Simulation summary

According to DFT (r2SCAN), Fe2NiPt8 [C2/m] has a saturation magnetisation μ_0M_s of 0.75 T and a spin polarization at the Fermi level of -32 %.
At the DFT (r2SCAN) level, K2IrH6 [Fm-3m] shows a saturation magnetisation μ_0M_s of 0.085 T.
According to DFT (r2SCAN), Zr6CoGa2 [P-62m] has a saturation magnetisation μ_0M_s of 0.083 T and a spin polarization at the Fermi level of -10 %.
According to r2SCAN+U, ordered Ba0.5Sr0.5FeO3 [P4/mmm] has a saturation magnetisation μ_0M_s of 0.78 T and a spin polarization at the Fermi level of 77 %.